First-principles data

Crystal; Symmetry; System; Method; Result; measured
Fe3Al2Si; P-3m1; +2% biaxial strain in the (0001) plane; GGA-PBEsol; "lattice constant a 4.032 Å; c-axis length 4.811 Å; ρ_calc 6.118 g/cm³; average distance from each atom to its closest neighbor 2.395 Å; minimum distance from Si to its nearest neighbors 2.405 Å; distance from Si to its farthest first-shell neighbor 2.444 Å"; -
rock-salt RbCl; -; -; GGA-PBE; lattice constant a 6.699 Å; a = 6.54 Å
TiPtSi; F-43m, #216; 6 GPa; r²SCAN; "lattice constant a 5.810 Å; ρ_calc 9.180 g/cm³; average distance from each atom to its closest neighbor 2.516 Å; minimum distance from Pt to its nearest neighbors 2.516 Å; distance from Pt to its farthest first-shell neighbor 2.516 Å; ΔV/V -3.058 %"; -
Lu4SnC2Sb; P-6m2, #187; -; GGA-PBEsol; "lattice constant a 3.495 Å; c-axis length 14.93 Å; ρ_calc 10.14 g/cm³; average distance from each atom to its closest neighbor 2.583 Å"; -
NbV2P; Cmcm, #63; -; r²SCAN; "lattice constant a 3.300 Å; b-axis lattice constant 9.224 Å; c-axis length 7.354 Å; ρ_calc 6.698 g/cm³; average distance from each atom to its closest neighbor 2.416 Å"; -
MgCdSSe; R3m; -1.5% biaxial strain in the (0001) plane; r²SCAN; "lattice constant a 4.102 Å; c-axis length 20.77 Å; ρ_calc 4.078 g/cm³; average distance from each atom to its closest neighbor 2.515 Å; minimum distance from S to its nearest neighbors 2.477 Å; distance from S to its farthest first-shell neighbor 2.540 Å"; -
ZrMoN; P4/nmm; at 16 GPa; r²SCAN; "lattice constant a 3.157 Å; c-axis length 7.661 Å; ρ_calc 8.749 g/cm³; average distance from each atom to its closest neighbor 2.181 Å; minimum distance from N to its nearest neighbors 2.157 Å; distance from N to its farthest first-shell neighbor 2.240 Å"; -
BaO; -; thin (10-10)-oriented layer, thickness ≈ 8 Å; GGA-PBEsol; "lattice constant a 4.491 Å; b-axis lattice constant 5.523 Å; average distance from each atom to its closest neighbor 2.516 Å; thickness between the outermost atoms 5.290 Å"; -
LaYGeN2O2; P3m1, #156; -; r²SCAN; "lattice constant a 3.864 Å; c-axis length 9.195 Å; ρ_calc 5.035 g/cm³; average distance from each atom to its closest neighbor 2.031 Å"; -
KHfO3; C2/m, #12; -; r²SCAN; "lattice constant a 11.01 Å; b-axis lattice constant 4.124 Å; c-axis length 7.201 Å"; -
Sc4C2SbP; P-6m2, #187; Sb-site As, substituted fraction x = 1/4; r²SCAN; "lattice constant a 3.407 Å; c-axis length 13.31 Å; average nearest-neighbor distance at the 12-coordinate dopant site 3.240 Å; change in cell volume per atom -1.462 %"; -
Mg2SnSiN4; I-42m, #121; -; HSE; "lattice constant a 4.498 Å; c-axis length 9.480 Å; ρ_calc 4.353 g/cm³; average distance from each atom to its closest neighbor 1.877 Å; minimum distance from N to its nearest neighbors 1.763 Å; distance from N to its farthest first-shell neighbor 1.763 Å"; -